## La2NiS4 in Fmmm, #69
DFT (LDA) results
net moment: 0.00 μB/formula unit

## EuIn in Pm-3m
DFT-r2SCAN results
net moment: 0.00 μB/formula unit

## Rb4Sr(O2)3 in P-6, #174
DFT-r2SCAN results
net moment: 0.00 μB/formula unit

## PtO2 in Pbcn
DFT-r2SCAN results
net moment: 0.00 μB/formula unit

## Ba5VN5 in C2/m
r2SCAN+rVV10 results
net moment: 0.00 μB/formula unit

## vanadium dioxide(R)
DFT-PBEsol results
net moment: 0.99 μB/formula unit

## HgCdS2 in R-3m
r2SCAN+rVV10 results
net moment: 0.00 μB/formula unit

## DyGa in Cmcm, #63
DFT-r2SCAN results
remark: 4f moments left out
net moment: 0.23 μB/formula unit